Computed values

1. Ba4Sb2Te (space group I-42d, #122): r2SCAN+rVV10 density ρ 5.37 g cm⁻³, energy above the convex hull of competing phases -50 meV per atom, atomisation energy per atom 4.01 eV atom⁻¹
2. ScZrGe (space group I4/mmm): DFT (r2SCAN) real relative permittivity (n² − k²) at 633 nm 8.1, ε2 at 633 nm 20
3. Ag2BeGeS4 (space group I-4, #82): DFT (r2SCAN) average electron effective mass 0.26 m₀
4. C5H4Br2S4 (space group P21/c, #14): r2SCAN+rVV10 hole mass 11° off the a-axis 3.3 m₀, valence-band hole effective mass at an angle of 11° to the reciprocal axis c* 4.8 m₀, effective hole mass parallel to b 16 m₀
5. Zr3TaRu4 (space group R-3m, #166): DFT (r2SCAN) Zr 4d PDOS at EF (states/eV/Zr atom) 0.30, Ta 5d PDOS at EF (states/eV/Ta atom) 0.52, Ru 4d PDOS at EF (states/eV/Ru atom) 0.52
6. Ca2ScNbO6 (space group P21/c, #14), p-type conduction: r2SCAN with spin–orbit coupling (remark: The holes are so heavy that they may hop rather than move in bands, which the calculation assumes) Seebeck coefficient S at room temperature and doping concentration 1e+18 cm⁻³ 788 μV K⁻¹, Seebeck coefficient S at room temperature and doping concentration 1e+19 cm⁻³ 590 μV K⁻¹, Seebeck coefficient S at room temperature and doping concentration 1e+20 cm⁻³ 395 μV K⁻¹, Seebeck coefficient S at room temperature and doping concentration 1e+21 cm⁻³ 213 μV K⁻¹
7. BaBS3 (space group P1): r2SCAN+rVV10 C24 0.5 GPa, C25 -3.9 GPa, C26 8.3 GPa, C34 -1.1 GPa, C35 -5.7 GPa, C36 2.5 GPa
8. SrY2O4 (space group Fd-3m, #227), strontium interstitial (Sr_i), in the growth regime where the defect forms most readily: r2SCAN with HSE06 band edges (remark: further charges may be stable) formation energy for EF in the middle of the band gap -0.41 eV